First-principles data

BaSrZnAs2 (Cmc21), holes; HSE06 with spin–orbit coupling; maximum power factor divided by relaxation time at 300 K 5.8 ×10¹⁰ W/(m K² s); maximum power factor divided by relaxation time at 600 K 16 ×10¹⁰ W/(m K² s); maximum power factor divided by relaxation time at 900 K 29 ×10¹⁰ W/(m K² s)
tetragonal BaGaAlSe₄ (P4/nbm), electrons as charge carriers; r2SCAN with spin–orbit coupling; maximum power factor divided by relaxation time at 900 K 20 ×10¹⁰ W/(m K² s)
monoclinic ZnMo₂O₇ (P2₁), hole-type charge carriers; HSE06 with spin–orbit coupling (remark: The holes are so heavy that they may hop rather than move in bands, which the calculation assumes); maximum power factor divided by relaxation time at 300 K 7.4 ×10¹⁰ W/(m K² s); maximum power factor divided by relaxation time at 600 K 6.9 ×10¹⁰ W/(m K² s); maximum power factor divided by relaxation time at 900 K 6.1 ×10¹⁰ W/(m K² s)
monoclinic BiGeTe₃ (C2/m), hole-type charge carriers; r2SCAN with spin–orbit coupling (remark: The undoped crystal's own electrons and holes change the coefficient by 10 μV/K or more up to 10²⁰ per cm³ at 300 K, up to 10²¹ at 600 K and up to 10²¹ at 900 K, and the second set's often at heavier doping and lower temperature too. Those values, of which some even have their sign reversed, hang on the overlap, and on giving electrons and holes the same relaxation time. r2SCAN can close a real gap. HSE06 gives these bands no gap); maximum power factor divided by relaxation time at 300 K 16 ×10¹⁰ W/(m K² s)